With r²SCAN+SOC, we obtain for K2PdN4O12 (P21/c) a valence spin splitting of 0.00 meV, a valence spin splitting coefficient α of 0.00 eV Å, a conduction spin splitting of 0.00 meV and a conduction spin splitting coefficient α of 0.00 eV Å.
Calculations on a neutral Ta vacancy in Ba2TaN3 (C2/c) (Ta-rich) with r²SCAN yield a defect formation energy of 6.97 eV.
With r²SCAN, we obtain for SnNiOS (P-1) a bulk modulus of 37 GPa.
Calculations on the Rb4FrH5 (100) surface (Immm) (6.4 Å film) with r²SCAN yield a surface electron affinity of 0.84 eV.
Calculations on Na2TcH9 (P-62m) with HSE yield a theoretical band gap of 5.61 eV.
With r²SCAN+rVV10, we obtain for C5H16Cl2MgO9P2 (P-1) an electron density of states mass of 12 m_e, an effective density of conduction states at 300 K of 1e+21 per cm³, a distance to the next conduction band of 0.00 eV, a hole mass of 22 m_e, a hole density of states mass of 11 m_e and an effective density of valence states at 300 K of 9.5e+20 per cm³.
Calculations on the RuBaP (001) surface (P4/nmm) with RPA, on RPBE's structures yield an adsorption energy of CO in the RPA of -0.65 eV.
With r²SCAN+SOC, we obtain for a neutral H interstitial in Mg8LaZn4 (I4/mmm) (52-atom cell, from the pure elements) (remark: doubtful: it includes the strain energy of another functional's geometry) a defect formation energy of -0.30 eV.
With r²SCAN+rVV10, we obtain for BaSrMgAsP (Cmc21) a volume of 29.3 Å³ per atom.
Calculations on CrLaSe3 (Pnma) with r²SCAN shifted to the HSE06 gap yield a theoretical onset above band gap of 0.71 eV, an onset of direct absorption at 10 per μm of 1.65 eV, a direct absorption at 589 nm of 19 per μm and an efficiency of an ideal solar cell 0.5 μm thick by direct absorption of 12.0 %.
Calculations on Ge2N2O (Cmc21) (+2.25% shear strain between [100] and [010]) with MACE-MPA-0+D3(BJ) (machine-learned potential) yield an energy relative to the unstrained cell of 0.725 meV/atom and a shear stress of 0.755 GPa.
Calculations on V2ZrSrO8 (P-3m1) with GGA-PBEsol (remark: without LO-TO splitting) yield a top optical phonon of 970 cm⁻¹.
Calculations on NiVP2O8 (P21/m) (at 300 K) with r²SCAN+U yield a cubic forces at classical thermal displacements percent of harmonic of 13, a four phonon percent of heat carrying phonons scattering of 5 and a tunnelling percent of conductivity of 3.
With PBEsol on HSE06 bands+SOC, we obtain for conduction electrons in ordered Ga0.25Al0.75Sb (P-43m) a highest phonon energy of 41 meV.
Calculations on SnY4AsTe2 (P2/m) with r²SCAN+rVV10 yield a reflectance (450 nm) of 33 %, a reflectance (550 nm) of 33 %, a reflectance (633 nm) of 34 % and a reflectance (650 nm) of 35 %.
With r²SCAN, we obtain for Y2CSe (R-3m) (at 300 K) a lattice thermal conductivity of 9.6 W/(m K), an isotopically pure lattice thermal conductivity of 10 W/(m K), a lattice thermal conductivity in 100 nm grains of 6.9 W/(m K), a lattice thermal diffusivity of 5.2 mm²/s, an isochoric heat capacity of 1.84 MJ/(m³ K) and a heat capacity weighted anharmonic linewidth percent of frequency of 1.6.